First-principles data

| compound | symmetry | case | method | result |
|---|---|---|---|---|
| B2SbAs | Cm | +1% uniaxial strain along [100] | HSE06 hybrid DFT | longest distance from As to its first shell of neighbours 2.178 Å; mean transverse strain -0.149 % |
| As3 P1 Ru2 | Pm | +2.4% (001) biaxial strain | HSE06 hybrid DFT | longest distance from As to its first shell of neighbours 2.540 Å; strain normal to the (001) plane -0.830 % |